Calculated properties

1. HfNaNbO6Sr (F-43m): DFT-r2SCAN mean electron mass 0.52 electron masses
2. ordered Sr0.5Ca0.5I0.75Br1.25 (Cm): DFT (LDA) mean electron mass 0.67 electron masses
3. Cs2NaEuBr6 (Fm-3m): r2SCAN+rVV10 mean electron mass 21.00 electron masses
4. scheelite O4SrW, ε_[110] = -1.5%, uniaxial: DFT-PBEsol (remark: doubtful) mean electron mass 3.00 electron masses
5. AuSeTl (Pmma): r2SCAN+rVV10 mean electron mass 0.15 electron masses
6. fredrikssonite (BMg2MnO5): r2SCAN+U mean electron mass 2.50 electron masses
7. MgMnO8W2 (P-1), 2/2 superlattice: HISS (remark: not the ground state) mean electron mass 2.07 electron masses
8. ordered Cd0.75Zn0.25Se (R3m): SCAN mean electron mass 0.09 electron masses
9. AgCl6IV (P1): r2SCAN+rVV10 mean electron mass 12.00 electron masses
10. ordered Mg0.25Cd0.25Hg0.5Se (Pmm2): OFR2 (remark: doubtful: the gap is so narrow that the bands may be inverted) mean electron mass 0.04 electron masses
11. C16H12I2N4 (P21/c): r2SCAN+rVV10 mean electron mass 16.00 electron masses
12. S6TbY3 (P2_1/m): DFT-r2SCAN mean electron mass 0.78 electron masses
13. Bi2CdS4 (R-3m), ε_[1-100] = -1.5%, uniaxial: PBEsol+D3(BJ) mean electron mass 0.17 electron masses
14. CuRbTe3V (P2_1/m): r2SCAN+rVV10 mean electron mass 2.00 electron masses
15. K2AlP2S7 (C2/m): r2SCAN+rVV10 mean electron mass 0.91 electron masses
16. Rb2AgInAs2 (Ibam): r2SCAN+rVV10 mean electron mass 0.12 electron masses
17. C16H12N2O5Zn (P2_1): r2SCAN+rVV10 mean electron mass 29.00 electron masses
18. BrSeV (C2/m): r2SCAN+rVV10 mean electron mass 4.00 electron masses
19. LaLuSe3 (Pnma): DFT-r2SCAN mean electron mass 1.10 electron masses
20. K2HgBrCl3 (Cm): DFT-PBEsol mean electron mass 0.42 electron masses
21. AgAlCl6Mg (P-31c): DFT-r2SCAN mean electron mass 0.39 electron masses
22. LaO4RbTi (P4/nmm): DFT-r2SCAN mean electron mass 0.91 electron masses
23. In2MgS2Te2 (C2): DFT (LDA) mean electron mass 0.16 electron masses
24. ZnSiN2 (R-3m), +2.4% uniaxial strain along [0001], other dimensions held: mBJ mean electron mass 0.48 electron masses